Simulation summary

PBEsol+DMFT gives Mg₃NiMn₂ [P4/mmm, #123] (lattice parameters set to Mn₂NiAl₃ values) a maximum long-time d-shell magnetic moment in the paramagnetic phase of 2.727 μ_B and a maximum short-time (τ = 0) d-shell moment of 3.020 μ_B.

PBEsol+DMFT predicts that W incorporated on the Mo sublattice in Ir₆FeMo [P4/mmm, #123] (1/4 substitution) (remark: not the ground state) has a maximum long-time d-shell magnetic moment in the paramagnetic phase of 2.302 μ_B and a maximum short-time (τ = 0) d-shell moment of 2.652 μ_B.

PBEsol+DMFT gives In₂AgNi₂Co₃ [R3m, #160] a maximum long-time d-shell magnetic moment in the paramagnetic phase of 1.164 μ_B, a maximum short-time (τ = 0) d-shell moment of 1.665 μ_B and an effective mass enhancement of 3.390.

PBEsol+DMFT predicts that RuCrTiTa [P4mm, #99] has a maximum long-time d-shell magnetic moment in the paramagnetic phase of 0.457 μ_B, a maximum short-time (τ = 0) d-shell moment of 1.993 μ_B and an effective mass enhancement of 1.326.

PBEsol+DMFT gives VMo2 [I4/mmm] a maximum long-time d-shell magnetic moment in the paramagnetic phase of 0.107 μ_B, a maximum short-time (τ = 0) d-shell moment of 1.814 μ_B and an effective mass enhancement of 1.153.

PBEsol+DMFT predicts that CuAg₂CaF₈ [I4̄, #82] has a maximum long-time d-shell magnetic moment in the paramagnetic phase of 0.979 μ_B and a maximum short-time (τ = 0) d-shell moment of 0.995 μ_B.

PBEsol+DMFT gives AuNi2IO6 [R3] (on the lattice of AgNi2IO6) a maximum long-time d-shell magnetic moment in the paramagnetic phase of 1.829 μ_B and a maximum short-time (τ = 0) d-shell moment of 1.881 μ_B.

PBEsol+DMFT predicts that Nb incorporated on the Sn sublattice in stannite-type SnZnAg₂S₄ (1/4 substitution) has a maximum long-time d-shell magnetic moment in the paramagnetic phase of 0.835 μ_B and a maximum short-time (τ = 0) d-shell moment of 1.724 μ_B.

PBEsol+DMFT gives rhombohedral CuLaO₃ a maximum long-time d-shell magnetic moment in the paramagnetic phase of 0.105 μ_B and a maximum short-time (τ = 0) d-shell moment of 0.941 μ_B.

PBEsol+DMFT gives Mo₂N [Pmmn, #59] a maximum long-time d-shell magnetic moment in the paramagnetic phase of 0.075 μ_B, a maximum short-time (τ = 0) d-shell moment of 1.739 μ_B and an effective mass enhancement of 1.124.

PBEsol+DMFT predicts that PtMnTe₄ [P2/m, #10] has a maximum long-time d-shell magnetic moment in the paramagnetic phase of 2.819 μ_B and a maximum short-time (τ = 0) d-shell moment of 3.110 μ_B.

PBEsol+DMFT gives Pd₃Fe₅Mn₂ [P2/m, #10] a maximum long-time d-shell magnetic moment in the paramagnetic phase of 2.580 μ_B and a maximum short-time (τ = 0) d-shell moment of 2.785 μ_B.

PBEsol+DMFT gives Y2Co3Al [R-3m] a maximum long-time d-shell magnetic moment in the paramagnetic phase of 0.252 μ_B, a maximum short-time (τ = 0) d-shell moment of 1.444 μ_B and an effective mass enhancement of 1.452.

PBEsol+DMFT predicts that NiGe₃S₄ [Pmmm, #47] (lattice parameters set to SnGe₃S₄ values) has a maximum long-time d-shell magnetic moment in the paramagnetic phase of 0.900 μ_B and a maximum short-time (τ = 0) d-shell moment of 1.205 μ_B.

PBEsol+DMFT gives LaRhAs [I41md] (-1.5% biaxial strain in the (001) plane) a maximum long-time d-shell magnetic moment in the paramagnetic phase of 0.064 μ_B, a maximum short-time (τ = 0) d-shell moment of 1.176 μ_B and an effective mass enhancement of 1.071.

PBEsol+DMFT gives the neutral Te vacancy (site 1 of 3) in ordered MoVS₂.₅Te₁.₅ [P3m1, #156] (36 atoms/cell) a maximum long-time d-shell magnetic moment in the paramagnetic phase of 0.628 μ_B and a maximum short-time (τ = 0) d-shell moment of 1.910 μ_B.